Simulation summary

Compound & Symmetry & Theory & Remark & Ratio of bulk modulus to shear modulus & Longitudinal wave velocity [km/s] & Sound velocity v$_{T}$ (shear mode) [km/s] & Debye sound velocity v$_{D}$ [km/s] & θ$_{D}$ [K] & Minimal lattice thermal conductivity (k$_{min}$) [W/mK] \\
\hline
YPtAl6 & P4/mmm & DFT (r2SCAN) & metallic, and in good metals electrons carry most of the heat & 1.86 & 5.87 & 3.28 & 3.65 & 409 & 0.98 \\